Computed values

Formula & Symmetry & Case & Theory & Remark & Result \\
\hline
ZrTiPt2Si2 & P-4m2 & - & PBEsol+DMFT & - & largest paramagnetic-state d-shell local moment at long times 0.064 μB; maximum short-time (τ = 0) d-shell moment 1.566 μB \\
HfGa2-type TiAl2 & - & P = 15 GPa & PBEsol+DMFT & - & largest paramagnetic-state d-shell local moment at long times 0.093 μB; maximum short-time (τ = 0) d-shell moment 1.652 μB; QP mass enhancement 1.130 \\
Cu2CrSiSe4 & #121 & - & PBEsol+DMFT & - & largest paramagnetic-state d-shell local moment at long times 4.419 μB; maximum short-time (τ = 0) d-shell moment 4.489 μB \\
Ti3GaO & #63 & - & PBEsol+DMFT & - & largest paramagnetic-state d-shell local moment at long times 0.182 μB; maximum short-time (τ = 0) d-shell moment 1.614 μB; QP mass enhancement 1.250 \\
VAu & #123 & uniaxially strained by +1.5% along [001] & PBEsol+DMFT & - & largest paramagnetic-state d-shell local moment at long times 1.034 μB; maximum short-time (τ = 0) d-shell moment 2.236 μB; QP mass enhancement 1.957 \\
TmMn2Ge2 & #139 & - & PBEsol+DMFT & - & largest paramagnetic-state d-shell local moment at long times 2.195 μB; maximum short-time (τ = 0) d-shell moment 2.774 μB \\
Ta5Nb2 & #139 & (001) biaxial strain, ε = -1.5% & PBEsol+DMFT & - & largest paramagnetic-state d-shell local moment at long times 0.138 μB; maximum short-time (τ = 0) d-shell moment 1.736 μB; QP mass enhancement 1.035 \\
Mn2Sn & P-62m & - & PBEsol+DMFT & - & largest paramagnetic-state d-shell local moment at long times 3.246 μB; maximum short-time (τ = 0) d-shell moment 3.452 μB \\
Pt2Ni5(001) surface & #12 & 11.3 Å slab & PBEsol+DMFT & - & largest paramagnetic-state d-shell local moment at long times 0.748 μB; maximum short-time (τ = 0) d-shell moment 1.057 μB \\
K2H2FeOF5 & #15 & - & PBEsol+DMFT & - & largest paramagnetic-state d-shell local moment at long times 4.794 μB; maximum short-time (τ = 0) d-shell moment 4.813 μB \\
Cu2InMnSe4 & I-42m & Ga substituting for In, 1 in 4 & PBEsol+DMFT & - & largest paramagnetic-state d-shell local moment at long times 4.220 μB; maximum short-time (τ = 0) d-shell moment 4.300 μB \\
Fe2IrRh6(001) surface & #12 & 6.4 Å slab & PBEsol+DMFT & - & largest paramagnetic-state d-shell local moment at long times 2.756 μB; maximum short-time (τ = 0) d-shell moment 2.953 μB \\
Rh2ZnIn & #123 & - & PBEsol+DMFT & - & largest paramagnetic-state d-shell local moment at long times 0.037 μB; maximum short-time (τ = 0) d-shell moment 1.110 μB; QP mass enhancement 1.146 \\
Fe2NiZnC & #123 & - & PBEsol+DMFT & - & largest paramagnetic-state d-shell local moment at long times 1.250 μB; maximum short-time (τ = 0) d-shell moment 2.046 μB; QP mass enhancement 2.964 \\
Pt7Ni2 & #162 & - & PBEsol+DMFT & - & largest paramagnetic-state d-shell local moment at long times 0.550 μB; maximum short-time (τ = 0) d-shell moment 1.066 μB; QP mass enhancement 1.537 \\
SrCuO6I(11-20) surface & #149 & 7.7 Å slab & PBEsol+DMFT & - & largest paramagnetic-state d-shell local moment at long times 0.944 μB; maximum short-time (τ = 0) d-shell moment 0.980 μB \\
Zr8Rh2FeNi & P4212 & 2 + 2 superlattice & PBEsol+DMFT & - & largest paramagnetic-state d-shell local moment at long times 0.324 μB; maximum short-time (τ = 0) d-shell moment 1.800 μB; QP mass enhancement 1.071 \\
TiNbAu & #164 & - & PBEsol+DMFT & - & largest paramagnetic-state d-shell local moment at long times 0.159 μB; maximum short-time (τ = 0) d-shell moment 1.746 μB; QP mass enhancement 1.155 \\
NaLiScMnSe4 & #10 & - & PBEsol+DMFT & - & largest paramagnetic-state d-shell local moment at long times 4.078 μB; maximum short-time (τ = 0) d-shell moment 4.184 μB \\
ZrMnGe & #139 & uniaxially strained by +1.5% along [001] & PBEsol+DMFT & - & largest paramagnetic-state d-shell local moment at long times 2.156 μB; maximum short-time (τ = 0) d-shell moment 2.779 μB \\
VFeCoIn & F-43m & - & PBEsol+DMFT & not the ground state & largest paramagnetic-state d-shell local moment at long times 0.820 μB; maximum short-time (τ = 0) d-shell moment 1.895 μB; QP mass enhancement 2.104 \\
MnAu5Cu & P4/mmm & - & PBEsol+DMFT & - & largest paramagnetic-state d-shell local moment at long times 4.013 μB; maximum short-time (τ = 0) d-shell moment 4.080 μB \\
Zr4RuSi4 & #12 & +3.6% [010]/[001] shear strain & PBEsol+DMFT & - & largest paramagnetic-state d-shell local moment at long times 0.061 μB; maximum short-time (τ = 0) d-shell moment 1.468 μB; QP mass enhancement 1.036 \\
MgFePO5 & #1 & v_Fe^0 center, calculated in a cell of 32 atoms & PBEsol+DMFT & - & largest paramagnetic-state d-shell local moment at long times 3.860 μB; maximum short-time (τ = 0) d-shell moment 3.965 μB \\